Simulation summary

According to GGA-PBE, AlGaAsP in I212121 has a unit cell volume of 354.9 Å³, a number of formula units Z of 4 and a volume per atom of 22.18 Å³. At the GGA-PBEsol level, Mg2CdHgSe4 in Cm shows a conventional cell volume of 436.5 Å³, a number of atoms in the cell of 16 and a volume per atom of 27.28 Å³. At the r²SCAN level, CaSbO2Cl in P21/m shows a volume of the unit cell (Z = 2) of 191.1 Å³. At the PET-MAD-S 1.6 (machine-learned potential) level, TaSi5C6 in P3m1 shows a conventional cell volume (12 atoms) of 131.7 Å³ and a volume per atom of 10.97 Å³. At the r²SCAN level, Ni16Cr6Si7 G phase shows a unit-cell volume of 1342 Å³, a number of formula units Z of 4 and a volume per atom of 11.57 Å³. According to rMS-RPBEl, Ba3As2N in P-62m has a volume of the conventional unit cell of 383.3 Å³ and a number of atoms in the cell of 12. At the r²SCAN level, LiZr2Cd5 in I4/mmm shows a conventional cell volume of 326.7 Å³ and a number of formula units Z of 2. According to MACE-MPA-0 (machine-learned potential), TaBiPb2O6 in Amm2 has a conventional cell volume of 351.4 Å³ and a number of formula units Z of 2. According to rSCAN, NiFeAs in P-62m (remark: doubtful) has a unit cell volume (9 atoms) of 114.9 Å³ and a volume per atom of 12.77 Å³. According to r2SCAN+D3(BJ), tantalum disulfide (TaS2) in R-3m has a unit-cell volume (hexagonal axes, Z = 6) of 351.4 Å³ and a volume per atom of 19.52 Å³. According to r²SCAN, Ti2ZrCaO7 in C2 has a cell volume (Z = 2) of 309.3 Å³. According to r2SCAN+rVV10, GeSiO4 in P3121 has a unit cell volume of 228.2 Å³ and a number of atoms in the cell of 18. According to rVV10, Co2AsTe2 in P63/mmc has a unit cell volume of 199.9 Å³, a number of atoms in the cell of 10 and a volume per atom of 19.99 Å³. At the GGA-PBEsol level, IrNi5CuAg in Immm shows a cell volume (16 atoms) of 188.4 Å³ and a volume per atom of 11.77 Å³. At the r²SCAN level, ZrYGe in P4/nmm shows a cell volume V of 139.3 Å³, a number of atoms in the cell of 6 and a volume per atom of 23.22 Å³. At the GGA-PBEsol level, Al3In3P2As4 in P3m1 shows a unit cell volume (Z = 1) of 294.7 Å³. According to SevenNet-l3i5+D3(BJ) (machine-learned potential), ordered Cd0.2Zn0.8Te in R3m has a volume of the unit cell (hexagonal axes, 30 atoms) of 884.9 Å³. At the r²SCAN level, PdK4As2 in R-3m shows a unit cell volume (hexagonal axes) of 754.0 Å³ and a number of formula units Z of 3. At the PET-MAD-S 1.6+D3(BJ) (machine-learned potential) level, SnHfS4 in Imma shows a cell volume V of 549.3 Å³ and a number of formula units Z of 4. According to HSEsol, zinc-blende mercury telluride has a cell volume of 272.4 Å³ and a number of atoms in the cell of 8. According to PET-OMat-S (machine-learned potential), V8Mo3Nb in P-4m2 has a conventional cell volume (12 atoms) of 175.0 Å³. According to PBE+D3, Au2Cs2Br5I in Fmm2 has a unit cell volume of 1452 Å³ and a number of atoms in the cell of 40. At the PET-MAD-S 1.6 (machine-learned potential) level, Sn2AgAu in P21/m shows a cell volume V of 176.6 Å³ and a number of atoms in the cell of 8. At the GGA-PBEsol level, TiPdGe in P-62m shows a unit cell volume of 137.1 Å³ and a number of formula units Z of 3. According to optB88-vdW, WSSe in R3m has a volume of the conventional unit cell (hexagonal axes) of 178.0 Å³, a number of atoms in the cell of 9 and a volume per atom of 19.78 Å³. At the rev-vdW-DF2 level, BTe in Fmm2 shows a unit cell volume (Z = 8) of 337.9 Å³. According to r2SCAN+D3(BJ), ReTa2S4Se2 in P3m1 has a conventional cell volume (9 atoms) of 181.6 Å³. At the HSE level, Pb3Co2Mn in Cmmm shows a cell volume of 261.7 Å³, a number of atoms in the cell of 12 and a volume per atom of 21.81 Å³. According to r2SCAN+U, Na2Mg2Fe2S3O24Se3 in R3 has a unit cell volume (hexagonal axes, Z = 3) of 1448 Å³ and a volume per atom of 13.41 Å³. At the r2SCAN+rVV10 level, Sc4GeTe3 in Cmmm shows a volume of the conventional unit cell (Z = 2) of 386.9 Å³ and a volume per atom of 24.18 Å³. According to PET-MAD-S 1.6 (machine-learned potential), Cd4SSe2Te in Pm has a unit-cell volume of 235.3 Å³, a number of formula units Z of 1 and a volume per atom of 29.41 Å³. At the GGA-PBEsol level, La3Au2 in R-3c shows a unit-cell volume (hexagonal axes, Z = 6) of 858.3 Å³.